We ran MACE-MPA-0 (machine-learned potential) on Pt2PbSi2 [P63/mmc] and found that its formation energy is -0.4 eV/atom.
When InTi2C [R3m] is calculated with N12 (remark: doubtful: it includes the strain energy of another functional's geometry), the formation energy is -0.7 eV/atom.
We ran PBEsol on Cu4MgCaSr2Sb4 [C2/m] and found that its formation energy is -0.6 eV/atom.
In experiments on Te (amorphous), the formation enthalpy is 2.7 kcal/mol (298 K). We ran r2SCAN+rVV10 on Te [R-3m] and found that its formation energy is 0.1 eV/atom.
We ran LDA on C10H6B2F4N4 [C2/m] (remark: doubtful: it includes the strain energy of another functional's geometry) and found that its formation energy is -0.6 eV/atom.
We ran r2SCAN on SnP4O11 [Cmce] and found that its formation energy is -2.1 eV/atom.
We ran PBEsol on Pb2Sc4O [I4/mmm] and found that its formation energy is -1.2 eV/atom.
We ran r2SCAN on InAg2Ca5 [I4/mcm] and found that its formation energy is -0.4 eV/atom.
When Ti2SbBi [R-3m] is calculated with HSE06, the formation energy is -0.2 eV/atom.
We ran r2SCAN+rVV10 on Rb2LiVSe4 [Fddd] and found that its formation energy is -1.2 eV/atom.
When Rh4ScY3Te4 [P-43m] is calculated with SCAN (remark: doubtful: it includes the strain energy of another functional's geometry), the formation energy is -1.3 eV/atom.
When Ga2Ni4CdMg [Cmmm] is calculated with vdW-DF2, the formation energy is -0.1 eV/atom.
When ScSr8 [I4/mmm] is calculated with r2SCAN, the formation energy is 0.1 eV/atom.
When Cs2SnHgBr6 [R-3] is calculated with mBEEF (remark: doubtful: it includes the strain energy of another functional's geometry), the formation energy is -1.3 eV/atom.
When CuNa3Te2 [I4132] is calculated with r2SCAN+rVV10, the formation energy is -0.8 eV/atom.
When Al5CoNi4 [P4/mmm] is calculated with PBEsol, the formation energy is -0.7 eV/atom.
We ran PET-OMat-S (machine-learned potential) on GaCu2PtSc4 [R-3m] and found that its formation energy is -0.6 eV/atom.
When CuSr2Ba2 [P4/mmm] is calculated with PBEsol, the formation energy is 0.0 eV/atom.
We ran LDA on Al2In2S2TeSe [Pm] and found that its formation energy is -0.6 eV/atom.
We ran MACE-MPA-0 (machine-learned potential) on Co5Fe4 [I4/mmm] and found that its formation energy is 0.0 eV/atom.
When Rh48W15Ca [Fmm2] is calculated with PBEsol, the formation energy is -0.3 eV/atom.
We ran r2SCAN+rVV10 on Cs2O2Br [C2/m] and found that its formation energy is -1.4 eV/atom.
We ran vdW-DF3-opt1 on In6CN2 [C2/m] and found that its formation energy is 0.4 eV/atom.
When Hf2Ta2Al3 [P6/mmm] is calculated with BLYP, the formation energy is -0.2 eV/atom.